DFT results

r2SCAN meta-GGA predicts that Nb2W3Mo6 (space group C2/m) has a ρ × λ (worst axis) of 10.5 ×10⁻¹⁶ Ω m². HSE06 hybrid DFT predicts that tellurium incorporated on the arsenic sublattice adjacent to an arsenic vacancy in CuAu-type In₀.₅Ga₀.₅As (chemically ordered alloy) has a metastable E(0/+) - E_VBM of 0.53 eV and a metastable E_CBM - E(0/+) of 0.10 eV. r2SCAN meta-GGA gives Sc₁₀Al₃Sb₃ (space group No. 189) a bulk modulus K of 77 GPa. r2SCAN+rVV10 predicts that Rb₂KBi₂Cl₉ (space group No. 150) has a density of states effective mass for electrons of 3.0 m_0, a Nc at room temperature of 1.3e+20 cm⁻³, a gap to the next-higher conduction band of 0.00 eV, an effective mass of a hole (m*h) of 1.5 m_0, a valence-band density-of-states effective mass of 2.3 m_0 and an effective DOS Nv (T = 300 K) of 8.6e+19 cm⁻³.